Ni3PdSe6 [R3]
functional: r²SCAN
energy above the ground-state hull: 60 meV/atom
cohesive energy per atom: 3.62 eV per atom
density of states at the Fermi energy: 0.45 per eV per atom
band-structure Sommerfeld coefficient γ_band: 10.7 mJ/(mol K²)
crystallographic density Dx: 6.91 g/cm3

Pr-Pd-Pb compound PrPdPb [P-62m]
functional: r²SCAN
remark: 4f levels left out
energy above the ground-state hull: 0.0 meV/atom
density of states at the Fermi energy: 0.37 per eV per atom
band-structure Sommerfeld coefficient γ_band: 2.64 mJ/(mol K²)
crystallographic density Dx: 10.3 g/cm3
ΔEf with SOC: -0.810 eV per atom

calcium iridium silicide CaIr2Si2 [P4/nmm]
functional: r²SCAN
energy above the ground-state hull: 53 meV/atom
cohesive energy per atom: 6.10 eV per atom
density of states at the Fermi energy: 0.41 per eV per atom
band-structure Sommerfeld coefficient γ_band: 4.85 mJ/(mol K²)
crystallographic density Dx: 9.54 g/cm3
ΔEf with SOC: -0.955 eV per atom

RbZn3F9 [P6/mmm]
functional: r²SCAN
energy above the ground-state hull: 19 meV/atom
cohesive energy per atom: 3.29 eV per atom
density of states at the Fermi energy: 0.36 per eV per atom
band-structure Sommerfeld coefficient γ_band: 11.0 mJ/(mol K²)
crystallographic density Dx: 4.17 g/cm3

Ba8PdAu2 [C2/m]
functional: r²SCAN
energy above the ground-state hull: 23 meV/atom
cohesive energy per atom: 2.89 eV per atom
density of states at the Fermi energy: 0.98 per eV per atom
band-structure Sommerfeld coefficient γ_band: 25.5 mJ/(mol K²)
crystallographic density Dx: 4.92 g/cm3
ΔEf with SOC: -0.417 eV per atom

La-Mg-Pt compound LaMgPt4 [F-43m]
functional: r²SCAN
energy above the ground-state hull: 22 meV/atom
cohesive energy per atom: 5.69 eV per atom
density of states at the Fermi energy: 0.40 per eV per atom
band-structure Sommerfeld coefficient γ_band: 5.70 mJ/(mol K²)
crystallographic density Dx: 13.99 g/cm3
ΔEf with SOC: -0.940 eV per atom

MoRh6Ir2 [C2/m]
functional: r²SCAN
energy above the ground-state hull: 31 meV/atom
cohesive energy per atom: 5.96 eV per atom
density of states at the Fermi energy: 0.91 per eV per atom
band-structure Sommerfeld coefficient γ_band: 19.26 mJ/(mol K²)
crystallographic density Dx: 14.48 g/cm3
ΔEf with SOC: -0.128 eV per atom

Sr2CuSbP [Cmc2_1]
functional: r2SCAN+rVV10
energy above the ground-state hull: 93 meV/atom
cohesive energy per atom: 3.82 eV per atom
density of states at the Fermi energy: 0.36 per eV per atom
band-structure Sommerfeld coefficient γ_band: 4.25 mJ/(mol K²)
crystallographic density Dx: 4.77 g/cm3
ΔEf with SOC: -0.952 eV per atom

MgTi2C [P63/mmc]
functional: r²SCAN
energy above the ground-state hull: 30 meV/atom
cohesive energy per atom: 5.21 eV per atom
density of states at the Fermi energy: 0.63 per eV per atom
band-structure Sommerfeld coefficient γ_band: 5.96 mJ/(mol K²)
crystallographic density Dx: 3.54 g/cm3

Ir-Pd-Zn-Ga compound IrPdZnGa [F-43m]
functional: r²SCAN
energy above the ground-state hull: 42 meV/atom
cohesive energy per atom: 4.37 eV per atom
density of states at the Fermi energy: 0.39 per eV per atom
band-structure Sommerfeld coefficient γ_band: 3.68 mJ/(mol K²)
crystallographic density Dx: 12.98 g/cm3
ΔEf with SOC: -0.473 eV per atom

Ca2Mn2Si2C [I4/mmm]
functional: r2SCAN+rVV10
energy above the ground-state hull: 121 meV/atom
cohesive energy per atom: 4.44 eV per atom
density of states at the Fermi energy: 0.33 per eV per atom
band-structure Sommerfeld coefficient γ_band: 5.46 mJ/(mol K²)
crystallographic density Dx: 3.53 g/cm3

Sc-Cu-Zn-Al compound Sc4CuZnAl2 [R-3m]
functional: r²SCAN
energy above the ground-state hull: 30 meV/atom
cohesive energy per atom: 3.98 eV per atom
density of states at the Fermi energy: 0.65 per eV per atom
band-structure Sommerfeld coefficient γ_band: 12.32 mJ/(mol K²)
crystallographic density Dx: 4.02 g/cm3